PbS (100) [Fm$\bar{3}$m] on an AlInP$_{2}$ (100) [P$\bar{4}$m2] [zincblende (110)] substrate
functional: r2SCAN+rVV10 with HSE06 band edges
valence band offset ΔE$_{v}$ (positive if lower in the substrate): -0.0579 eV
conduction band offset ΔE$_{c}$ (positive if lower in the substrate): -1.80 eV

zinc fluoroborate in C2/m
functional: r2SCAN+rVV10
zinc electric field gradient (V$_{zz}$): 4.62 ×10²¹ V/m²
Zn quadrupolar asymmetry parameter η$_{Q}$: 0.53
absolute value of eQV_zz/h at the zinc nucleus: 13.6 MHz
maximum zinc nuclear quadrupole resonance (NQR) frequency: 3.90 MHz
boron electric field gradient (V$_{zz}$): -0.81 ×10²¹ V/m²
B quadrupolar asymmetry parameter η$_{Q}$: 0.08

bismuth aluminum sulfide BiAlS$_{2}$ in #15, (20$\bar{1}$) face, outermost layer a half-occupied layer of Bi, subsurface S
functional: r2SCAN
WF: 4.6 eV

amorphous Ge$_{33.33}$O$_{66.67}$, point defect C$_{Ge}$
functional: HSE06
remark: this method missed its lab check; a learned potential made the glass
SD of vertical charge transition level from E$_{VBM}$ across defect sites (q: +1 → 0): 0.95 eV

Mg$_{5}$Ga$_{2}$Sn intermetallic in #140
functional: r2SCAN
hyperbolic bandwidth: 0.00 eV
average interband contribution to Im(ε) in the 800–2500 nm range: 55

Ca$_{2}$Ir$_{2}$Al intermetallic in #15
functional: r2SCAN
density of states at the Fermi level: 0.48 per eV per atom

ordered Ti$_{2}$Ga$_{2.5}$Al$_{0.5}$ in #83, (100) face
functional: r2SCAN
WF: 4.5 eV

ordered Mg$_{3}$In$_{0.8}$Al$_{0.2}$ in #123
functional: r2SCAN
In 5s PDOS at E$_{F}$ (states/eV/In atom): 0.057
In 5p PDOS at E$_{F}$ (states/eV/In atom): 0.67
Al 3p PDOS at E$_{F}$ (states/eV/Al atom): 0.68

scandium aluminum nitride Sc$_{2}$AlN$_{3}$ in #139, 4.5 GPa
functional: HSE06
min. optical phonon freq. at Γ (imag. as negative): 116.9 1/cm

Sc$_{2}$Pt$_{3}$In$_{2}$ intermetallic in #12
functional: r2SCAN
3d orbital population per Sc atom (occupied states): 1.7
DOS-weighted average of E − E$_{F}$ over occupied Sc 3d states: -2.55 eV
5d orbital population per Pt atom (occupied states): 9.0
DOS-weighted average of E − E$_{F}$ over occupied Pt 5d states: -3.57 eV
5s orbital population per In atom (occupied states): 1.2
DOS-weighted average of E − E$_{F}$ over occupied In 5s states: -6.09 eV

ordered Sr$_{0.5}$Ca$_{2.5}$Sb$_{2}$ in #12
functional: r2SCAN+rVV10
remark: has imaginary modes; without LO-TO splitting
highest optical phonon frequency at Γ: 231 1/cm

ordered BeGe$_{0.5}$Si$_{0.5}$P$_{2}$ in #82, point defect Sb$_{Ge}$
functional: r2SCAN with HSE06 band edges
number of unpaired electrons per defect of charge +1: 0.00
number of unpaired electrons per defect of charge 0: 1